## InGa3Al4N2Sb6 in Cm
DFT-r2SCAN results
volume of the unit cell: 840.8 Å³
number of formula units Z: 2

## Nb₄MnRu₅ in C2/m
DFT-r2SCAN results
volume of the unit cell: 308.0 Å³
number of formula units Z: 2

## Hg2Sn4Se5Te in P3m1
DFT-PBEsol results
volume of the unit cell (12 atoms): 308.8 Å³
volume per atom: 25.73 Å³

## In₂Ga₂NAs₃ in Cm
PET-OMAD-S (machine-learned potential) results
volume of the unit cell: 348.4 Å³
number of formula units Z: 2

## Ta₄Os in I4/m
PET-OMat-S (machine-learned potential) results
volume of the unit cell: 173.4 Å³
number of formula units Z: 2

## SrRu₂HfO₆ in Fm3̄m
DFT-PBEsol results
volume of the unit cell: 462.4 Å³
number of atoms in the cell: 40

## Ag3PSe4 in Pmn21
PET-OMat-S+D3(BJ) (machine-learned potential) results
volume of the unit cell: 377.4 Å³
number of atoms in the cell: 16
volume per atom: 23.59 Å³

## Er₂RuAu₃Sn₂ in P4̄m2
DFT-PBEsol results
volume of the unit cell (Z = 1): 158.6 Å³
volume per atom: 19.82 Å³